At the DFT (r2SCAN) level, YCuAl (space group P-62m, no. 189) shows a root mean square Fermi speed of 0.42 ×10⁶ m/s, a coupling weighted logarithmic mean phonon energy of 16 meV, a coupling weighted root mean square phonon energy of 20 meV, a lambda times mean square phonon energy of 170 meV², a phonon energy below which half of lambda lies of 16 meV and a highest phonon energy of 38 meV.

At the DFT (r2SCAN) level, fcc copper shows a root mean square Fermi speed of 1.15 ×10⁶ m/s, a coupling weighted logarithmic mean phonon energy of 19 meV, a coupling weighted root mean square phonon energy of 21 meV, a lambda times mean square phonon energy of 55 meV², a phonon energy below which half of lambda lies of 20 meV and a highest phonon energy of 32 meV.

According to DFT (r2SCAN), thorium monoarsenide (space group Fm-3m, no. 225) has a root mean square Fermi speed of 0.63 ×10⁶ m/s, a coupling weighted logarithmic mean phonon energy of 12 meV, a coupling weighted root mean square phonon energy of 14 meV, a lambda times mean square phonon energy of 83 meV², a phonon energy below which half of lambda lies of 11 meV and a highest phonon energy of 24 meV.

According to DFT (r2SCAN), CaCu5-type NdPt5 has a root mean square Fermi speed of 0.55 ×10⁶ m/s, a coupling weighted logarithmic mean phonon energy of 8.9 meV, a coupling weighted root mean square phonon energy of 11 meV, a lambda times mean square phonon energy of 65 meV², a phonon energy below which half of lambda lies of 8.7 meV and a highest phonon energy of 30 meV.